First-principles data

Task: estimate the DFT-r2SCAN result for B1 Rh2 Y1 in P6<sub>2</sub>22.
Answer: imaginary part of the dielectric constant due to interband transitions at 0.5 eV 68, imaginary part of the dielectric constant due to interband transitions at 0.75 eV 53, imaginary part of the dielectric constant due to interband transitions at 1 eV 29, imaginary part of the dielectric constant due to interband transitions at 1.25 eV 21, imaginary part of the dielectric constant due to interband transitions at 1.5 eV 19 and imaginary part of the dielectric constant due to interband transitions at 2 eV 24

Task: estimate the DFT-r2SCAN result for Ag1 In2 in Cmmm.
Answer: imaginary part of the dielectric constant due to interband transitions at 3 eV 6.5 and imaginary part of the dielectric constant due to interband transitions at 5 eV 2.2

Task: estimate the DFT-r2SCAN result for Nb2MoCr in Imma.
Answer: imaginary part of the dielectric constant due to interband transitions at 0.5 eV 82, imaginary part of the dielectric constant due to interband transitions at 0.75 eV 49, imaginary part of the dielectric constant due to interband transitions at 1 eV 39, imaginary part of the dielectric constant due to interband transitions at 1.25 eV 36, imaginary part of the dielectric constant due to interband transitions at 1.5 eV 34 and imaginary part of the dielectric constant due to interband transitions at 2 eV 30

Task: estimate the DFT-r2SCAN result for B2 Ru2 Th1 in Fddd.
Answer: imaginary part of the dielectric constant due to interband transitions at 0.5 eV 32, imaginary part of the dielectric constant due to interband transitions at 0.75 eV 19, imaginary part of the dielectric constant due to interband transitions at 1 eV 16, imaginary part of the dielectric constant due to interband transitions at 1.25 eV 17, imaginary part of the dielectric constant due to interband transitions at 1.5 eV 19 and imaginary part of the dielectric constant due to interband transitions at 2 eV 25

Task: estimate the r²SCAN+rVV10 result for P2 Te1 Y3 in P6<sub>3</sub>/mmc.
Answer: imaginary part of the dielectric constant due to interband transitions at 3 eV 8.7 and imaginary part of the dielectric constant due to interband transitions at 5 eV 9.0

Q: What does DFT-r2SCAN give for Ca3 Ge1 In3 Pd2 in P-62m?
A: The imaginary part of the dielectric constant due to interband transitions at 0.5 eV is 71, the imaginary part of the dielectric constant due to interband transitions at 0.75 eV is 52, the imaginary part of the dielectric constant due to interband transitions at 1 eV is 28, the imaginary part of the dielectric constant due to interband transitions at 1.25 eV is 25, the imaginary part of the dielectric constant due to interband transitions at 1.5 eV is 24 and the imaginary part of the dielectric constant due to interband transitions at 2 eV is 20.

Q: What does r²SCAN+rVV10 give for Cl2 Fe1 Mn1 Y2 in P3m1?
A: The imaginary part of the dielectric constant due to interband transitions at 0.5 eV is 6.2, the imaginary part of the dielectric constant due to interband transitions at 0.75 eV is 7.5, the imaginary part of the dielectric constant due to interband transitions at 1 eV is 13, the imaginary part of the dielectric constant due to interband transitions at 1.25 eV is 7.2, the imaginary part of the dielectric constant due to interband transitions at 1.5 eV is 8.0 and the imaginary part of the dielectric constant due to interband transitions at 2 eV is 8.2.

Task: estimate the DFT-r2SCAN result for Au1 Ga3 Mg3 in C2/m.
Answer: imaginary part of the dielectric constant due to interband transitions at 0.5 eV 100, imaginary part of the dielectric constant due to interband transitions at 0.75 eV 53, imaginary part of the dielectric constant due to interband transitions at 1 eV 34, imaginary part of the dielectric constant due to interband transitions at 1.25 eV 24, imaginary part of the dielectric constant due to interband transitions at 1.5 eV 24 and imaginary part of the dielectric constant due to interband transitions at 2 eV 28

Q: What does r²SCAN+rVV10 give for As4 Ga1 Sr4 in P4<sub>2</sub>/nmc?
A: The imaginary part of the dielectric constant due to interband transitions at 0.5 eV is 20, the imaginary part of the dielectric constant due to interband transitions at 0.75 eV is 6.7, the imaginary part of the dielectric constant due to interband transitions at 1 eV is 4.6, the imaginary part of the dielectric constant due to interband transitions at 1.25 eV is 1.5, the imaginary part of the dielectric constant due to interband transitions at 1.5 eV is 1.6 and the imaginary part of the dielectric constant due to interband transitions at 2 eV is 2.7.

Q: What does DFT-r2SCAN give for Ca1 In5 Rh1 in P4/mmm?
A: The imaginary part of the dielectric constant due to interband transitions at 0.5 eV is 41, the imaginary part of the dielectric constant due to interband transitions at 0.75 eV is 35, the imaginary part of the dielectric constant due to interband transitions at 1 eV is 44, the imaginary part of the dielectric constant due to interband transitions at 1.25 eV is 38, the imaginary part of the dielectric constant due to interband transitions at 1.5 eV is 39 and the imaginary part of the dielectric constant due to interband transitions at 2 eV is 23.

Task: estimate the DFT-r2SCAN result for Y2Pt4Zn3Ga in P-4m2.
Answer: imaginary part of the dielectric constant due to interband transitions at 0.5 eV 65, imaginary part of the dielectric constant due to interband transitions at 0.75 eV 62, imaginary part of the dielectric constant due to interband transitions at 1 eV 36, imaginary part of the dielectric constant due to interband transitions at 1.25 eV 27, imaginary part of the dielectric constant due to interband transitions at 1.5 eV 19 and imaginary part of the dielectric constant due to interband transitions at 2 eV 13

Task: estimate the DFT-r2SCAN result for Ag1 Al2 Au2 in P4/mbm.
Answer: imaginary part of the dielectric constant due to interband transitions at 0.5 eV 53, imaginary part of the dielectric constant due to interband transitions at 0.75 eV 48, imaginary part of the dielectric constant due to interband transitions at 1 eV 51, imaginary part of the dielectric constant due to interband transitions at 1.25 eV 49, imaginary part of the dielectric constant due to interband transitions at 1.5 eV 43 and imaginary part of the dielectric constant due to interband transitions at 2 eV 19